| Formula | Symmetry | System | Method | Remark | Result |
|---|---|---|---|---|---|
| BaCo2In3 | Cmcm | - | DFT-r2SCAN | - | field gradient Vzz (Ba) -9.83 ×10²¹ V/m²; field gradient's asymmetry (Ba) 0.04; quadrupole coupling size (Ba) 56.1 MHz; highest NQR line (Ba) 28.1 MHz; field gradient Vzz (Co) -1.36 ×10²¹ V/m²; field gradient's asymmetry (Co) 0.62 |
| Fe3O12Sr4Zn | Im-3m | - | r²SCAN+U | - | magnetisation 0.56 T; spin polarisation at Fermi level -40 % |
| Zn3Se2S | Cc | Se on Zn's site, site 4a at 0.0 0.24 0.51, in the growth that favours it most | r²SCAN with HSE06 band edges | further charges may be stable | formation energy with Fermi level at valence band top (charge +2) 1.09 eV; formation energy with Fermi level at valence band top (charge +1) 1.29 eV; formation energy with Fermi level at valence band top (charge 0) 2.06 eV; formation energy with Fermi level at valence band top (charge -1) 4.02 eV; formation energy with Fermi level at valence band top (charge -2) 5.95 eV |
| Zr5Al3C | P63/mcm | (0001) surface, ending in C (out of Zr2C) over Zr3Al3 | DFT-r2SCAN | - | work function 4.04 eV |
| chalcopyrite As2SiZn | - | free holes | r²SCAN+SOC | - | Seebeck coefficient at 900 K (doping 1e+18 per cm³) 640 μV/K; Seebeck coefficient at 900 K (doping 1e+19 per cm³) 444 μV/K; Seebeck coefficient at 900 K (doping 1e+20 per cm³) 260 μV/K; Seebeck coefficient at 900 K (doping 1e+21 per cm³) 117 μV/K |
| Cl9Mn2RbTl3 | P-3m1 | - | r²SCAN+U+rVV10 | - | computed whole band gap of the insulating spin 4.20 eV |
| Ba3SnTe4 | P4/mmm | - | r²SCAN+rVV10 | - | gap slope with pressure -28.1 meV/GPa; computed gap slope with log volume 0.97 eV; computed least direct gap slope with log volume 0.92 eV; hydrostatic bulk modulus 34.4 GPa |
| CuO8W2Y | P-1 | - | DFT-HSE06 | - | computed band gap 2.38 eV |